DFT results

Task: estimate the DFT (r2SCAN) result for CaOsO3 (Pnma).
Answer: total magnetic moment per atom 0.00 μB per atom

Q: What does r2SCAN+U+rVV10 give for Br4 Co1 K1 Na1 (P2$_{1}$/m, monoclinic)?
A: The total magnetic moment per atom is 0.00 μB per atom.

Q: What does DFT (r2SCAN) give for La2Co3NiB4 (C222)?
A: The total magnetic moment per atom is 0.00 μB per atom.

Q: What does DFT (r2SCAN) give for Sc11 Y1 (P6/mmm, hexagonal)?
A: The total magnetic moment per atom is 0.65 μB per atom.

Task: estimate the DFT (r2SCAN) result for Sc2Mg2Co (I4/mmm).
Answer: total magnetic moment per atom 0.00 μB per atom

Task: estimate the DFT (r2SCAN) result for Ga1 Rh2 V1 (Fm-3m, cubic).
Answer: total magnetic moment per atom 0.49 μB per atom

Task: estimate the DFT (r2SCAN) result for Gd2 O5 Sr2 (R-3m, rhombohedral).
Answer: total magnetic moment per atom 0.00 μB per atom

Task: estimate the r2SCAN+rVV10 result for Mo2 O7 Zr1 (P-1, triclinic).
Answer: total magnetic moment per atom 0.00 μB per atom

Task: estimate the DFT (r2SCAN) result for ordered La$_{2}$Ga$_{0.5}$Al$_{0.5}$ (C2/m, monoclinic).
Answer: total magnetic moment per atom 0.00 μB per atom

Q: What does DFT (r2SCAN) give for Fe1 Sc2 Zn6 (C2/m, monoclinic)?
A: The total magnetic moment per atom is 0.00 μB per atom.

Task: estimate the DFT (r2SCAN) result for Cu1 Ni1 Se2 (P3m1, trigonal) (remark: the magnetic order is undecided).
Answer: total magnetic moment per atom 0.00 μB per atom

Task: estimate the r2SCAN+rVV10 result for Cd1 Cs1 Sb1 (P6$_{3}$/mmc, hexagonal).
Answer: total magnetic moment per atom 0.00 μB per atom

Q: What does DFT (r2SCAN) give for ScAlSi (Cmcm)?
A: The total magnetic moment per atom is 0.00 μB per atom.

Task: estimate the hybrid DFT (HSE06) result for Ba2 O4 V1 (I4/mmm, tetragonal).
Answer: total magnetic moment per atom 0.14 μB per atom

As measured, unstrained Al1 Co1 Mn2 (inverse Heusler, F-43m) has a saturation moment per atom of 0.5 μB.
Task: estimate the optB86b-vdW+SOC result for Al1 Co1 Mn2 (F-43m, cubic) (ε$_{biax}$ = -3% in the (110) plane) (remark: doubtful).
Answer: total magnetic moment per atom 0.50 μB per atom

Task: estimate the r2SCAN+rVV10 result for Bi1 Co1 La3 (Pm, monoclinic).
Answer: total magnetic moment per atom 0.00 μB per atom

Q: What does DFT (r2SCAN) give for As1 Co4 Mn2 Si1 (I4$_{1}$/amd, tetragonal)?
A: The total magnetic moment per atom is 1.38 μB per atom.

Task: estimate the r2SCAN+U result for Co1 K1 O8 S2 (P-1, triclinic).
Answer: total magnetic moment per atom 0.00 μB per atom

Q: What does DFT (r2SCAN) give for Cr1 Ni14 Sb1 (P4/mmm, tetragonal)?
A: The total magnetic moment per atom is 0.29 μB per atom.

Q: What does r2SCAN+U give for ferberite (FeWO4) (P2/c)?
A: The total magnetic moment per atom is 0.00 μB per atom.

Task: estimate the DFT-PBEsol result for Ca1 Sb4 V3 (Fmmm, orthorhombic).
Answer: total magnetic moment per atom 0.00 μB per atom

Task: estimate the DFT (r2SCAN) result for Ag1 Au1 Ni1 (P4/nmm, tetragonal).
Answer: total magnetic moment per atom 0.22 μB per atom

Task: estimate the DFT (r2SCAN) result for Ca6 Cr1 Fe1 N6 (P-6, hexagonal) (remark: the magnetic order is undecided).
Answer: total magnetic moment per atom 0.00 μB per atom

Q: What does DFT (r2SCAN) give for Po1 Y1 (Fm-3m, cubic)?
A: The total magnetic moment per atom is 0.00 μB per atom.

Task: estimate the DFT (r2SCAN) result for CuNb10N12 (P-31m) (remark: the magnetic order is undecided).
Answer: total magnetic moment per atom 0.06 μB per atom

Q: What does DFT (r2SCAN) give for Hg2 Mg5 Rh4 (P4/mmm, tetragonal)?
A: The total magnetic moment per atom is 0.00 μB per atom.

Q: What does PBEsol+SOC give for Rh2 Sn2 U1 (I4/mmm, tetragonal) (remark: not the ground state)?
A: The total magnetic moment per atom is 0.00 μB per atom.

Task: estimate the r2SCAN+U+rVV10 result for Br6 K1 Mn1 Sr1 (P-31c, trigonal).
Answer: total magnetic moment per atom 0.44 μB per atom

Q: What does DFT (r2SCAN) give for palladium(II) fluoride (PdF$_{2}$) (P3$_{1}$21, trigonal)?
A: The total magnetic moment per atom is 0.00 μB per atom.

Q: What does DFT (r2SCAN) give for titanium nitride (TiN) (P-6m2, hexagonal)?
A: The total magnetic moment per atom is 0.38 μB per atom.

Task: estimate the r2SCAN+rVV10 result for Mg1 P5 Pt1 Sc3 (R3m, rhombohedral).
Answer: total magnetic moment per atom 0.00 μB per atom

Q: What does hybrid DFT (HSE06) give for MgAgAs-type TiPtGe?
A: The total magnetic moment per atom is 0.00 μB per atom.